Simulation summary

K2TeBr2Cl4 (I4/m) was studied in r2SCAN+rVV10, where its E_above_hull equals 4 meV atom⁻¹, its cohesive energy (E_coh) equals 2.79 eV atom⁻¹, its ρ_calc equals 3.17 g cm⁻³ and its formation energy per atom including spin-orbit coupling equals -1.389 eV atom⁻¹. Within WC, rhombohedral SbInF₆ (R3̄) is found to have a lowest optical phonon frequency at Γ (imaginary shown as negative) of 73.12 cm⁻¹. trigonal LiAgNpCl₆ (P3̄1c) was studied in r2SCAN+rVV10, where its in-plane (ab) electron effective mass equals 49 m_0. Within r²SCAN, tetragonal WMnNi₆ (P4/mmm) is found to have a theoretical band gap with SOC of 0.00 eV. Within rVV10, orthorhombic TlPbI₃ (Cmcm) is found to have a formation energy of -0.65 eV atom⁻¹. C3H14FGe2InN2O7 (P-1) was studied in HSE06, where its theoretical Eg (direct) equals 5.29 eV and its theoretical band gap with SOC equals 5.23 eV. Within r²SCAN, trigonal LiPbYF₆ (P3̄1c) is found to have an energy separation between the two highest valence bands of 0.41 eV. Within r2SCAN+rVV10 shifted to the HSE06 gap, cubic Fr₂ZrBr₆ (Fm3̄m) is found to have a long-wavelength index of refraction of 1.92, an ε∞ of 3.67, an index of refraction at 589 nm of 1.98, a constringence of 19, a photon energy at which the direct absorption coefficient reaches 1 μm⁻¹ of 4.05 eV and a theoretical offset of the absorption onset above the band gap of 0.15 eV.